Calculated properties

RPBE gives the (001) surface of Th2Ir2Pt4Ga [C2/m] a DFT (RPBE) adsorption energy for H* of -0.20 eV, a RPBE E_ad(CH3) of 1.16 eV and a RPBE adsorption energy of H relative to that of CH3 of -1.36 eV. RPBE gives B2 MgY [Pm-3m] (remark: −0.92 eV on another face) a DFT (RPBE) adsorption energy for H* of -0.647 eV.